With r2SCAN+rVV10, we obtain for Cu2MnSnTe4 [I-42m] an electrons per atom (filled shells, Sn 5p) of 2.2, an electrons per atom (filled shells, Te 5s) of 1.8, a band centre from the valence band top (filled shells, Te 5s) of -11.74 eV, an electrons per atom (filled shells, Te 5p) of 4.6 and a band centre from the valence band top (filled shells, Te 5p) of -3.23 eV.
Calculations on CuZn2AlTe4 [I-42m] (at 600 K) with r2SCAN+rVV10 yield a frequency below which heat is carried in 100 nm grains (50%) of 43 cm-1 and a frequency below which heat is carried in 100 nm grains (90%) of 94 cm-1.
With DFT (r2SCAN), we obtain for YTe on a ZnO(0001) substrate an interface energy of -2.90 J/m².
With r2SCAN+rVV10, we obtain for Zn2CrS4 [C2/m] a density of 3.61 g/cm³, an energy above competing phases of 144 meV/atom and a cohesive energy of 3.59 eV/atom.
Calculations on Ir4NiCu [P3m1] with SCAN yield a volume of 12.9 Å³ per atom.
Calculations on C21H18Si [P-1] with r2SCAN+rVV10 yield a mean Bader charge (Si) of 2.91 e.
With r2SCAN+U, we obtain for Y2Mo2O7 [I4_1/a] a shear modulus of 93 GPa and a Young's modulus of 242 GPa.
With r2SCAN+rVV10, we obtain for Nb3AtBr7 [P3m1] (remark: Two compounds that might be among its lowest competing phases, Nb6At11 (structure by analogy, space group Pccn, with 68 atoms in its primitive cell) and Nb12At21Br (structure by analogy, space group Pcc2, with 68 atoms in its primitive cell), went uncalculated, so the energy above the hull may be too low) an energy above hull of 14 meV/atom.
Calculations on Sr3GeO5 [P-43m] (at 20 GPa) with r2SCAN+D3(BJ) yield a volume of 14.2 Å³ per atom.
With r2SCAN+rVV10, we obtain for the W2C(010)/RuAl(110) interface a work of separation of 4.84 J/m², a shortest distance across of 2.05 Å and a contact potential of -0.16 eV.
With DFT (r2SCAN), we obtain for the (0001) surface of SrMg5P4 [P-3m1] (ending in half a plane of Mg over P, from the bulk band edges) a surface ionization energy of 3.94 eV.
Calculations on ScRuIn [Cmcm] with DFT (r2SCAN) yield a resistivity times mean free path along worst axis of 64.0 ×10⁻¹⁶ Ω m².
Calculations on the Ag3PO4(110)/Ba4Ta2O9(10-10) interface with r2SCAN+rVV10 yield a work of separation of 0.810 J/m², a shortest distance across of 2.02 Å and an interface dipole of 1.62 eV.
With r2SCAN with HSE06 band edges, we obtain for S_Al in Ag2AlBS4 [I-4] (in the growth that favours it most) a formation energy with Fermi level at valence band top (charge 0) of 2.25 eV, a formation energy with Fermi level at valence band top (charge -1) of 3.30 eV, a formation energy with Fermi level at valence band top (charge -2) of 5.38 eV and a formation energy with Fermi level at valence band top (charge -3) of 7.45 eV.
Calculations on CuInGa2 [Cmcm] with DFT (r2SCAN) yield an elastic constant (C11) of 104 GPa, an elastic constant (C12) of 52.9 GPa, an elastic constant (C13) of 61.2 GPa, an elastic constant (C22) of 102 GPa, an elastic constant (C23) of 68.8 GPa and an elastic constant (C33) of 86.8 GPa.
Calculations on TaNiCu [P-6m2] with DFT (r2SCAN) yield an interband ε2 (3 eV) of 25 and an interband ε2 (5 eV) of 8.0.